Computed values

compound & symmetry & theory & bulk modulus B [GPa] \\
\hline
Co5Si & Pmmn & DFT-r2SCAN & 192 \\